First-principles data

Hole transport in Cd₂GeSiAs₄ (I-4) was studied in HSE06 + SOC, where its Seebeck coefficient at 600 K (doping 1e+18 per cm³) equals 519 μV/K, its Seebeck coefficient at 600 K (doping 1e+19 per cm³) equals 330 μV/K, its Seebeck coefficient at 600 K (doping 1e+20 per cm³) equals 180 μV/K and its Seebeck coefficient at 600 K (doping 1e+21 per cm³) equals 79 μV/K.